Simulation summary

At the r2SCAN meta-GGA level, AuPtTiZn (space group F-43m) shows a Zn 3d orbital occupancy per atom of 10 and a DOS-weighted average of E − EF over occupied Zn 3d states of -7.66 eV. At the r2SCAN meta-GGA level, C2GeInV4 (space group P-6m2) shows a principal EFG component Vzz at the In site of -19.0 ×10²¹ V/m², an EFG asymmetry parameter η at the In site of 0.00, a magnitude of CQ(In) of 356 MHz, a maximum indium nuclear quadrupole resonance (NQR) frequency of 59.3 MHz, a principal EFG component Vzz at the Ge site of -17.5 ×10²¹ V/m² and an EFG asymmetry parameter η at the Ge site of 0.00.